First-principles data

crystal & space group & case & functional & remark & result \\
\hline
YZrSi$_{2}$ (yttrium zirconium silicide) & Amm2 & - & r2SCAN & - & bulk modulus B 116 GPa \\
hexagonal Ta$_{2}$AlC(0001)/SnSe(111) [Cmcm] stack & - & - & r2SCAN+rVV10 with HSE06 band edges & this method failed a lab check: a barrier's change between two metals on one substrate & φ$_{Bn}$ 0.48 eV; φ$_{Bp}$ 0.01 eV \\
LaTiSi (lanthanum titanium silicide) & P4/nmm & - & r2SCAN & - & ρλ along the worst axis 45.1 ×10⁻¹⁶ Ω m² \\
Pd3Pt2Au2 & P-1 & - & r2SCAN & - & Pt local moment 0.24 μ_B; Au local moment 0.03 μ_B \\
Ni-Pt-Cu-Ga compound Ni$_{2}$PtCu$_{2}$Ga$_{2}$ & C2/m & - & r2SCAN & metallic, and in good metals electrons carry most of the heat & Pugh's ratio B/G 3.15; compressional wave velocity 4.80 km s⁻¹; shear wave velocity 2.27 km s⁻¹; average speed of sound 2.55 km s⁻¹; Debye temperature T$_{D}$ 327 K; glass limit of κ$_{lat}$ 0.96 W m⁻¹ K⁻¹ \\
Mn-Au-Cu compound MnAu$_{8}$Cu$_{2}$ & C2/m & - & HSE06 & - & density of states within about 0.4 eV of the Fermi energy 0.239 states/eV per atom; spin polarization near the Fermi level -2.30 %; maximum site-projected spin moment 4.493 μ_B \\
ScSeO$_{4}$ & Pc & - & r2SCAN & - & first-neighbor distance r(Se–O) 1.62 Å; first-neighbor distance r(Sc–O) 1.87 Å \\
HfV3Ga2N2 & P3m1 & - & r2SCAN & - & E$_{f}$ -0.90 eV atom⁻¹ \\
CsCaCrF6 & Imma & - & r2SCAN+U & - & V$_{zz}$(Cs) -1.70 ×10²¹ V/m²; EFG asymmetry (Cs) 0.27; Cs NQCC (absolute value) 0.141 MHz; max. NQR freq. (Cs) 0.030 MHz; V$_{zz}$(Ca) 3.37 ×10²¹ V/m²; EFG asymmetry (Ca) 0.46 \\
Al2Se2S & Imm2 & - & r2SCAN and r2SCAN+rVV10 & - & ε$_{inf}$ 5.08; ionic part of the relative permittivity 2.69; optical index n 2.25; birefringence δ 0.047; normal-incidence reflectance below the band gap 0.149; electronic dipole polarizability 16.4 Å³ per formula unit \\
Nb-Mo-Ga compound NbMoGa$_{6}$ & P4/mmm & - & HSE06 & - & density of states within about 0.2 eV of the Fermi energy 0.083 states/eV per atom; spin polarization near the Fermi level 27.00 %; Hill-averaged shear modulus G$_{H}$ 92.14 GPa; VRH-averaged elastic modulus E 227.0 GPa; elastic tensor component C$_{11}$ 247.4 GPa; elastic tensor component C$_{12}$ 122.4 GPa \\
Sr-Ir-Pd-Al compound SrIrPdAl$_{2}$ & P4/nmm & - & r2SCAN & - & average volume per atom 19.4 Å³/atom \\
SrIrIn4 & Pmma & - & r2SCAN & - & average volume per atom 24.2 Å³/atom \\
AgBiW2O8 & I-4 & at 300 K & r2SCAN & - & frequency ω at which the normalized cumulative κ$_{L}$ of 100 nm grains reaches 50% 51 cm⁻¹; frequency ω at which the normalized cumulative κ$_{L}$ of 100 nm grains reaches 90% 311 cm⁻¹ \\
huntite-type holmium aluminium borate & - & - & r2SCAN & - & Fröhlich polaron constant α of conduction electrons 5.74; effective longitudinal optical phonon frequency 69 meV \\
Bi$_{5}$Al$_{3}$Cl$_{12}$ (bismuth aluminum chloride) & R$\bar{3}$c & - & r2SCAN and r2SCAN+rVV10 & - & largest ω$_{LO}$ among the polar modes 520 cm⁻¹ \\